Computed values

Compound  Symmetry  Case  Method  Remark  Result
chalcopyrite AlCuSe$_{2}$  I$\bar{4}$2d  vacant selenium site (Va$_{\mathrm{Se}}$)  r²SCAN with HSE06 band edges  -  charge-state transition level (2+/0) referenced to the VBM 0.47 eV; charge-state transition level (2+/0) under the CBM 1.81 eV; charge-state transition level (0/−) referenced to the VBM 1.59 eV; charge-state transition level (0/−) under the CBM 0.69 eV; charge-state transition level (−/2−) referenced to the VBM 2.12 eV; charge-state transition level (−/2−) under the CBM 0.16 eV
AgCaP  P$\bar{6}$2m  vacant phosphorus site (Va$_{\mathrm{P}}$), site 1a at 0 0 0  r²SCAN with HSE06 band edges  -  charge-state transition level (+/0) referenced to the VBM 0.15 eV; charge-state transition level (+/0) under the CBM 0.01 eV
ScB$_{2}$(11$\bar{2}$0)/TiO$_{2}$(112) [I4$_{1}$/amd] junction  -  -  r²SCAN+rVV10  -  minimum distance across the interface d$_{min}$ 1.46 angstrom; interface dipole -1.51 eV
YbZn2Sb2  P-3m1  holes  r²SCAN+SOC  The undoped crystal's own electrons and holes change the coefficient by 10 μV/K or more up to 10²¹ per cm³ at 300 K, up to 10²¹ at 600 K and up to 10²¹ at 900 K, and the second set's often at heavier doping and lower temperature too. Those values, of which some even have their sign reversed, hang on the overlap, and on giving electrons and holes the same relaxation time. r2SCAN can close a real gap  Seebeck coefficient at 900 K and a carrier concentration of 1e+18 cm⁻³ -70 μV K⁻¹; Seebeck coefficient at 900 K and a carrier concentration of 1e+19 cm⁻³ -70 μV K⁻¹; Seebeck coefficient at 900 K and a carrier concentration of 1e+20 cm⁻³ -71 μV K⁻¹; Seebeck coefficient at 900 K and a carrier concentration of 1e+21 cm⁻³ -77 μV K⁻¹
Ru$_{2}$Nb$_{2}$V$_{3}$Ta  Fmmm  -  PET-OMAD-S (machine-learned potential)  -  bulk modulus 207 GPa
C$_{20}$H$_{26}$N$_{4}$O$_{6}$  P$\bar{1}$  -  r²SCAN+rVV10  -  electron occupation of the 2p subshell per nitrogen atom 3.9; barycentre of the filled part of the N 2p band referenced to the valence band edge E$_{v}$ -4.70 eV
TaTe$_{4}$(100)/CaSc$_{2}$O$_{4}$(001)  -  -  r²SCAN+rVV10 with HSE06 band edges  this method failed a lab check: a barrier's change between two metals on one substrate  Φ$_{Bn}$ 2.65 eV; Φ$_{Bp}$ 2.55 eV
CdY$_{2}$F$_{8}$  C2/m  -  r2SCAN meta-GGA  -  E above hull 30 meV/atom; E$_{coh}$ 5.40 eV per atom; calculated density 5.51 g/cm3
layered hexagonal MoMgN$_{2}$  -  p-type carriers  r²SCAN+SOC  The undoped crystal's own electrons and holes change the coefficient by 10 μV/K or more up to 10¹⁸ per cm³ at 900 K, and the second set's often at heavier doping and lower temperature too. Those values hang on the gap, and on giving electrons and holes the same relaxation time. r2SCAN usually makes a gap too narrow. HSE06 gives these bands a gap of 1.24 eV  Seebeck coefficient at 600 K and a carrier concentration of 1e+18 cm⁻³ 494 μV K⁻¹; Seebeck coefficient at 600 K and a carrier concentration of 1e+19 cm⁻³ 299 μV K⁻¹; Seebeck coefficient at 600 K and a carrier concentration of 1e+20 cm⁻³ 127 μV K⁻¹
ilmenite-type ZnTiO3  R-3  Ce on Zn's site  r²SCAN with HSE06 band edges  -  number of unpaired electrons per defect of charge +2 0.00; number of unpaired electrons per defect of charge +1 1
CuLaSrTe$_{2}$S  Cmcm  -  HSE06+SOC  -  Seebeck coefficient S (undoped, DOS scattering, 600 K) -143 μV K⁻¹; Seebeck coefficient S (undoped, DOS scattering, 900 K) -225 μV K⁻¹
4H-SnS2  P63mc  interstitial H, in the growth that favours it most  r²SCAN+rVV10 with HSE06 band edges  further charges may be stable  midgap formation energy 0.55 eV
ULa$_{2}$Sr$_{3}$As$_{6}$  C2/m  -  r²SCAN+rVV10  -  average QTAIM atomic volume of Sr 20.1 Å^3; average QTAIM atomic volume of La 22.8 Å^3; average QTAIM atomic volume of U 20.7 Å^3; average QTAIM atomic volume of As 36.9 Å^3
Si-site Bi at the interface of TiSi$_{2}$(311) (C54 structure) with silicon (111)  -  1.3×10¹⁴ per cm²  HSE06 hybrid DFT  the contact is strongly strained; an idealized interface; the same calculation in r2SCAN failed its lab check  energy of the substitutional solute deep inside the Si region, relative to the primary interface site 1.11 eV; dopant energy on the Si lattice site in the third Si atomic layer from the interface, relative to the primary interface site 0.19 eV; relative energy (Si site in the 2nd Si atomic layer vs. main interface site) 0.00 eV; relative substitution energy, Si site, C54-TiSi$_{2}$ bulk, vs. main interface site 1.15 eV
Ir$_{2}$NiO$_{5}$  Pnnm  -  r²SCAN+U  the magnetic order is undecided  highest magnetic moment on any atom 1.66 μB; volume magnetization μ$_{0M}$ 0.00 T; absolute spin polarisation at the Fermi level 0.00 %; lowest energy among non-FM spin configurations, referenced to FM -2 meV per magnetic atom
gamma-InSe  R3m  -  r²SCAN+SOC  The undoped crystal's own electrons and holes change the coefficient by 10 μV/K or more up to 10¹⁸ per cm³ at 900 K, and the second set's often at heavier doping and lower temperature too. Those values hang on the gap, and on giving electrons and holes the same relaxation time. r2SCAN usually makes a gap too narrow. HSE06 gives these bands a gap of 1.13 eV  undoped a-axis Seebeck coefficient at 600 K -611 μV K⁻¹; undoped a-axis Seebeck coefficient at 900 K -419 μV K⁻¹; thermopower S (undoped, c direction, 600 K) -20 μV K⁻¹
PbCaK$_{2}$Br$_{6}$  R3  -  DFT (PBEsol)  -  softest optical mode frequency at q = 0 (negative if unstable) 38.58 cm^-1; mean clamped-ion dielectric constant 3.422; n$_{avg}$ (long-wavelength limit, mean over directions) 1.850; refractive index difference n$_{e}$ − n$_{o}$ -0.005
VCdCu$_{2}$S$_{2}$Se$_{2}$  Fmm2  on the lattice of Cu2CdSnS2Se2  HSE06 hybrid DFT  -  total magnetic moment per atom 0.12 μ_B/atom
PuZrF7  P21  -  r²SCAN+U  -  E above hull 48 meV/atom; calculated density 5.11 g/cm3
ZrPaLi$_{2}$S$_{4}$  P2/m  -  r2SCAN meta-GGA  -  Li–S nearest-neighbor distance 2.61 angstrom; Zr–S nearest-neighbor distance 2.65 angstrom; Pa–S nearest-neighbor distance 2.72 angstrom
Pt$_{14}$PdW  P4/mmm  -  r2SCAN meta-GGA  -  interband imaginary permittivity ε″ at 3 eV 12; interband imaginary permittivity ε″ at 5 eV 5.4
TiRaO$_{3}$  R3m  (12$\bar{3}$2) facet  r²SCAN+rVV10  -  specific surface energy 1.14 J/m^2
Ni$_{2}$Ti$_{2}$GeSb  I$\bar{4}$2d  at 300 K  r2SCAN meta-GGA  -  frequency at 50% cumulative lattice thermal conductivity for 100 nm grains 89 cm^-1; frequency at 90% cumulative lattice thermal conductivity for 100 nm grains 192 cm^-1
PdPrKO$_{3}$  C2/m  -  r2SCAN meta-GGA  -  specific heat at constant volume at 298 K 0.381 J/(g K)
ZnSeTe (56.25% Te)–CdSTe (6.25% Te) heterointerface, (001) orientation, at the in-plane lattice constant of InP  -  -  HSE06+SOC  -  conduction band discontinuity ΔE$_{c}$ (positive if higher in CdS$_{0.9375}$Te$_{0.0625}$) -0.954 eV; valence band discontinuity ΔE$_{v}$ (positive if higher in ZnSe$_{0.4375}$Te$_{0.5625}$) 0.851 eV; theoretical E$_{g}$(ZnSe$_{0.4375}$Te$_{0.5625}$) 1.893 eV; theoretical E$_{g}$(CdS$_{0.9375}$Te$_{0.0625}$) 1.790 eV
Ba5I2O12  Pnma  -  HSE06 hybrid DFT  -  theoretical minimum direct band gap 4.61 eV; theoretical fundamental gap including spin–orbit effects 4.62 eV; theoretical spin-orbit-corrected direct band-gap energy 4.62 eV
Mg2MnRh5B2  P4/mbm  -  r2SCAN meta-GGA  -  density of states at the Fermi level 0.35 per eV per atom
Mg2Cd2Te3Se  C2  electrons  HSE06+SOC  -  Seebeck coefficient at 600 K and a carrier concentration of 1e+18 cm⁻³ -353 μV K⁻¹; Seebeck coefficient at 600 K and a carrier concentration of 1e+19 cm⁻³ -169 μV K⁻¹; Seebeck coefficient at 600 K and a carrier concentration of 1e+20 cm⁻³ -52 μV K⁻¹
Sn$_{8}$RhCa$_{2}$  P4/mmm  -  r2SCAN meta-GGA  -  volume-normalized absorption cross section of a small nanosphere in water (400–700 nm) 12 μm²/μm³; volume-normalized absorption cross section of a small nanosphere in water (700–1350 nm) 2.4 μm²/μm³
Mg$_{3}$Zr$_{2}$Hf  I4/mmm  -2% biaxial strain in the (110) plane  PET-OMAD-S (machine-learned potential)  -  E$_{strained}$ − E$_{unstrained}$ 1.923 meV/atom; mean biaxial stress (tension positive) -0.618 GPa
BiCaNaO$_{3}$  C2/c  -  r²SCAN shifted to the HSE06 gap+SOC  -  static index of refraction (electronic only) 2.36; electronic part of the relative permittivity (ε$_{el}$) 5.57; refractive index at 589 nm 2.63; long-wavelength Δn 0.187; optical anisotropy Δn (589 nm) 0.391; direct optical absorption onset E$_{onset}$ at 1 μm⁻¹ 2.38 eV
CuMgCsSe$_{2}$  Cmme  -  WC  doubtful: it includes the strain energy of another functional's geometry  E$_{form}$ -0.92 eV per atom